Computed values

monoclinic Na3TiV3O8 (No. 12); r²SCAN+U; unit-cell volume (30 atoms) 335.4 Å³; volume per atom 11.18 Å³
rhombohedral Hf3V2C4N (No. 160); MACE-MPA-0 (machine-learned potential); unit cell volume (hexagonal axes, Z = 3) 332.8 Å³
B2 ScCu (No. 221); LDA; cell volume V 31.73 Å³; number of atoms in the cell 2; volume per atom 15.87 Å³
Li3Sb (Fm-3m); PET-OMat-S+D3(BJ) (machine-learned potential); unit cell volume (16 atoms) 256.7 Å³
orthorhombic EuAu2B2 (No. 70); PBE+U; volume of the conventional unit cell 681.6 Å³; number of formula units Z 8
Hf2Ti2CN3 (R-3m); PBEsol; volume of the unit cell (hexagonal axes, Z = 3) 253.9 Å³
cubic Ca3Pt2Ga (No. 227); r2SCAN; unit-cell volume (96 atoms) 2142 Å³
tetragonal SnF2 (No. 92); PBE; volume of the unit cell 239.9 Å³; number of formula units Z 4
orthorhombic SrPb2F6 (No. 71); PBEsol; unit cell volume 300.7 Å³; number of formula units Z 2; volume per atom 16.70 Å³
cubic Cd3P2 (No. 224); MACE-MPA-0 (machine-learned potential); cell volume V 247.1 Å³; number of formula units Z 2
monoclinic ordered In0.5Ga0.5TaO4 (No. 8); HSE06; cell volume 320.5 Å³; number of atoms in the cell 24
orthorhombic ordered Mg0.2Zn0.8Se0.2Te0.8 (No. 44); PET-MAD-S 1.6+D3(BJ) (machine-learned potential); cell volume 553.8 Å³; number of atoms in the cell 20; volume per atom 27.69 Å³